Calculations on AgNaS$_{2}$Zn (P3m1) with PET-OMat-S (machine-learned potential) yield an enthalpy of formation of -0.61 eV/atom.
With r2SCAN with HSE06's shift, we obtain for Se$_{92}$As$_{8}$ glass (remark: a learned potential made the glass) an index of refraction (n) for 1550 nm light of 2.651.
With r2SCAN+rVV10, we obtain for monoclinic Cs3AuBrF (P2_1/m) an enthalpy of formation of -1.65 eV/atom.
With r2SCAN, we obtain for Y3Cu4Sn4 (Immm) a density of 7.31 g/cm3.